DFT results

* C5H13NO7 (space group #4): r²SCAN+rVV10 shifted to the HSE06 gap long-wavelength refractive index 1.55, high-frequency relative permittivity 2.41, n at 589 nm 1.56, birefringence Δn at long wavelengths 0.018, birefringence at a wavelength of 589 nm 0.018, Abbe number Vd 68
* RbCd(NO2)3 (space group #146): r²SCAN shifted to the HSE06 gap long-wavelength refractive index 1.69, high-frequency relative permittivity 2.87, n at 589 nm 1.72, birefringence Δn at long wavelengths 0.002, birefringence at a wavelength of 589 nm 0.000, Abbe number Vd 31
* PmBi2PuO8 (space group #12): r²SCAN shifted to the HSE06 gap long-wavelength refractive index 2.27, high-frequency relative permittivity 5.15, n at 589 nm 2.50, birefringence Δn at long wavelengths 0.183, birefringence at a wavelength of 589 nm 0.312, direct absorption edge (α = 1 μm⁻¹) 2.28 eV
* CaCdF4 (space group #123): r²SCAN shifted to the HSE06 gap long-wavelength refractive index 1.52, high-frequency relative permittivity 2.32, n at 589 nm 1.53, birefringence Δn at long wavelengths 0.000, birefringence at a wavelength of 589 nm 0.000, Abbe number Vd 83
* Cr4O(PO4)2 (space group #14): r²SCAN+U shifted to the HSE06 gap long-wavelength refractive index 1.82, high-frequency relative permittivity 3.30, n at 589 nm 1.85, birefringence Δn at long wavelengths 0.029, birefringence at a wavelength of 589 nm 0.034, Abbe number Vd 30
* InVTe2O8 (space group #14): r²SCAN+rVV10 shifted to the HSE06 gap long-wavelength refractive index 2.11, high-frequency relative permittivity 4.46, n at 589 nm 2.18, birefringence Δn at long wavelengths 0.126, birefringence at a wavelength of 589 nm 0.144, Abbe number Vd 23
* Ca2Nb3O8 (space group C2/m): r²SCAN shifted to the HSE06 gap long-wavelength refractive index 2.61, high-frequency relative permittivity 6.81, n at 589 nm 1.73, birefringence Δn at long wavelengths 0.877, birefringence at a wavelength of 589 nm 1.646, direct absorption edge (α = 1 μm⁻¹) 1.38 eV
* CaHoCuSe2S (space group Cmcm): r²SCAN shifted to the HSE06 gap long-wavelength refractive index 2.60, high-frequency relative permittivity 6.77, n at 589 nm 2.81, birefringence Δn at long wavelengths 0.045, birefringence at a wavelength of 589 nm 0.050, direct absorption edge (α = 1 μm⁻¹) 2.60 eV
* KFeBr3 (space group #62): r²SCAN+U+rVV10 shifted to the HSE06 gap long-wavelength refractive index 1.89, high-frequency relative permittivity 3.58, n at 589 nm 1.94, birefringence Δn at long wavelengths 0.020, birefringence at a wavelength of 589 nm 0.023, Abbe number Vd 25
* Na3ScPu2Te6 (space group #12): r²SCAN+rVV10 shifted to the HSE06 gap long-wavelength refractive index 2.58, high-frequency relative permittivity 6.65, n at 589 nm 2.91, birefringence Δn at long wavelengths 0.248, birefringence at a wavelength of 589 nm 0.469, direct absorption edge (α = 1 μm⁻¹) 2.13 eV
* Sn5W8O22 (space group #176): r²SCAN+U shifted to the HSE06 gap long-wavelength refractive index 2.63, high-frequency relative permittivity 6.90, n at 589 nm 2.91, birefringence Δn at long wavelengths 0.019, birefringence at a wavelength of 589 nm 0.023, direct absorption edge (α = 1 μm⁻¹) 2.47 eV
* NiSbO2I (space group P21/m): r²SCAN+U+rVV10 shifted to the HSE06 gap long-wavelength refractive index 2.31, high-frequency relative permittivity 5.32, n at 589 nm 2.47, birefringence Δn at long wavelengths 0.187, birefringence at a wavelength of 589 nm 0.247, direct absorption edge (α = 1 μm⁻¹) 2.50 eV
* CsRbIrF6 (space group #149): r²SCAN shifted to the HSE06 gap long-wavelength refractive index 1.46, high-frequency relative permittivity 2.14, n at 589 nm 1.48, birefringence Δn at long wavelengths 0.014, birefringence at a wavelength of 589 nm 0.019, direct absorption edge (α = 1 μm⁻¹) 5.27 eV
* RbTlCu2I4 (space group I222): r²SCAN shifted to the HSE06 gap with spin–orbit coupling long-wavelength refractive index 2.12, high-frequency relative permittivity 4.49, n at 589 nm 2.23, birefringence Δn at long wavelengths 0.071, birefringence at a wavelength of 589 nm 0.062, Abbe number Vd 12
* SrPr2Sc2O7 (space group #139): r²SCAN shifted to the HSE06 gap long-wavelength refractive index 2.02, high-frequency relative permittivity 4.08, n at 589 nm 2.06, birefringence Δn at long wavelengths 0.039, birefringence at a wavelength of 589 nm 0.040, Abbe number Vd 38
* Rb4Mg2PbSn (space group #38): r²SCAN shifted to the HSE06 gap long-wavelength refractive index 3.41, high-frequency relative permittivity 11.6, n at 589 nm 2.98, birefringence Δn at long wavelengths 0.644, birefringence at a wavelength of 589 nm 1.756, direct absorption edge (α = 1 μm⁻¹) 0.73 eV